Ba3Ir4Ge4 (I-43m) | r²SCAN | σ_abs/V for a small spherical nanoparticle in water at λ = 400–700 nm 14 μm²/μm³ | σ_abs/V for a small spherical nanoparticle in water at λ = 700–1350 nm 6.6 μm²/μm³
VMo4Cr (P4/mmm) | r²SCAN | σ_abs/V for a small spherical nanoparticle in water at λ = 400–700 nm 9.5 μm²/μm³ | σ_abs/V for a small spherical nanoparticle in water at λ = 700–1350 nm 3.7 μm²/μm³
Cr2IrB2 (Immm) | r²SCAN | σ_abs/V for a small spherical nanoparticle in water at λ = 400–700 nm 10 μm²/μm³ | σ_abs/V for a small spherical nanoparticle in water at λ = 700–1350 nm 4.5 μm²/μm³
Ag3Au2In2 (C2/m) | r²SCAN | σ_abs/V for a small spherical nanoparticle in water at λ = 400–700 nm 13 μm²/μm³ | σ_abs/V for a small spherical nanoparticle in water at λ = 700–1350 nm 2.5 μm²/μm³
La2Au2In (P4/mbm) | r²SCAN | σ_abs/V for a small spherical nanoparticle in water at λ = 400–700 nm 21 μm²/μm³ | σ_abs/V for a small spherical nanoparticle in water at λ = 700–1350 nm 5.9 μm²/μm³
C15 NpRu2 | r²SCAN | σ_abs/V for a small spherical nanoparticle in water at λ = 400–700 nm 9.6 μm²/μm³ | σ_abs/V for a small spherical nanoparticle in water at λ = 700–1350 nm 2.7 μm²/μm³
Y8As3PTe3 (R-3m) | r²SCAN+rVV10 | σ_abs/V for a small spherical nanoparticle in water at λ = 400–700 nm 13 μm²/μm³ | σ_abs/V for a small spherical nanoparticle in water at λ = 700–1350 nm 14 μm²/μm³
La2Pt6GaSi (Pmmn) | r²SCAN | σ_abs/V for a small spherical nanoparticle in water at λ = 400–700 nm 18 μm²/μm³ | σ_abs/V for a small spherical nanoparticle in water at λ = 700–1350 nm 5.9 μm²/μm³